At the DFT (r2SCAN) level, monoclinic Sr$_3$Al$_2$Si$_4$ (space group C2/m) shows a DOS at E$_F$ of 0.048 per eV per atom.
According to r2SCAN+rVV10, Tl3Cr2PaSe6 (space group C2/m) has a ρλ product along the least favorable axis of 56.3 ×10⁻¹⁶ Ω m² and a spin polarisation of the current of 100 %.
At the rVV10 level, monoclinic PoHgSe$_2$ (space group C2/m) shows a lowest q = 0 optical phonon frequency ν$_{opt}$ (minus sign if imaginary) of 45.37 cm⁻¹.
According to DFT (r2SCAN), monoclinic ScAl$_7$N$_8$ (space group Cm) (remark: signs depend on the cell's orientation) has a r$_{11}$^el of 0.13 pm/V, a r$_{23}$^el of -0.62 pm/V, a r$_{42}$^el of -0.62 pm/V, a r$_{33}$^el of 0.60 pm/V, a r$_{21}$^el of 0.38 pm/V and a r$_{31}$^el of 0.39 pm/V.
At the r2SCAN+rVV10 level, C8H12Cl2N6O4 (space group C2/c) shows an effective mass of electrons of 14.00 mₑ.
According to HSE06 with spin–orbit coupling, p-type conduction in orthorhombic BaYCuTe$_3$ (space group Cmcm) has a S at carrier concentration 1e+18 cm⁻³ and T = 900 K of 534 μV/K, a S at carrier concentration 1e+19 cm⁻³ and T = 900 K of 372 μV/K, a S at carrier concentration 1e+20 cm⁻³ and T = 900 K of 196 μV/K and a S at carrier concentration 1e+21 cm⁻³ and T = 900 K of 60 μV/K.
At the PET-OMAD-S (machine-learned potential) level, rhombohedral MgCd$_4$SSe$_4$ (space group R3m) shows a C$_{44}$ of 12.42 GPa, a ν (Hill average) of 0.372, a polycrystalline P-wave velocity of 3.743 km/s, an aggregate shear-wave velocity V$_S$ of 1.690 km/s and a θ$_D$ from elastic constants of 189.0 K.
According to MACE-MPA-0 (machine-learned potential), orthorhombic Ag$_4$InGa (space group Amm2) (1 + 1 superlattice) has a ΔH$_f$ of -0.04 eV atom⁻¹.
At the DFT (r2SCAN) level, cubic HfNbMoIr (space group F$\bar{4}$3m) shows a ħω_p (intraband, unscreened) of 3.40 eV, a lowest plasmon excitation energy of 14.48 eV, a solar energy absorption of an opaque layer of 40 %, a daylight transmission at 10 nm thickness of 12 % and a mean ε2 over 800–2500 nm (interband only, no Drude term) of 36.
At the PET-OMat-S (machine-learned potential) level, triclinic Na$_2$HgBr$_2$I$_2$ (space group P1) shows a modulus of rigidity (Hill average) of 2.10 GPa, a VRH Young's modulus of 5.61 GPa, a ν (Hill average) of 0.335, a polycrystalline P-wave velocity of 1.521 km/s, an aggregate shear-wave velocity V$_S$ of 0.757 km/s and a θ$_D$ from elastic constants of 72.35 K.
According to hybrid DFT (HSE06), orthorhombic La$_2$PtSe$_2$ (space group Pnma) has a computed VBM–CBM gap of 0.85 eV.
According to hybrid DFT (HSE06), orthorhombic CsPbCrF$_6$ (space group Imma) has a computed VBM–CBM gap of 4.82 eV.
According to G0W0@r2SCAN, cubic WRh$_2$Zn (space group Fm$\bar{3}$m) (start: r²SCAN) has a G0W0 quasiparticle lifetime of electrons 2 eV above the Fermi level of 2.33 fs, a single-shot GW inelastic MFP of excited electrons at 2 eV of 1.6 nm, a hot-hole lifetime at 2 eV (G0W0) of 7.3 fs, a hole λ$_{inel}$ (2 eV, G₀W₀) of 2.6 nm and a single-shot GW inelastic MFP of excited electrons at 5 eV of 1.6 nm.
At the r2SCAN+rVV10 level, triclinic C$_{16}$H$_{12}$O$_{10}$ (space group P$\bar{1}$) shows a H–O nearest-neighbor distance of 0.97 Å, a C–H nearest-neighbor distance of 1.08 Å, a C–O nearest-neighbor distance of 1.22 Å and a nearest-neighbour spacing d(C–C) of 1.39 Å.
At the DFT-PBEsol level, Ba3Sc2Cu2O5S2 (space group I4/mmm) shows a lowest q = 0 optical phonon frequency ν$_{opt}$ (minus sign if imaginary) of 41.64 cm⁻¹, an average electronic part of the relative permittivity of 6.061, a static refractive index n(0) averaged over directions of 2.462 and a refractive index difference n$_e$ − n$_o$ of -0.141.
According to DFT (r2SCAN), tetragonal ScTiFe$_2$ (space group P4/mmm) has a ΔH$_f$ of -0.04 eV atom⁻¹.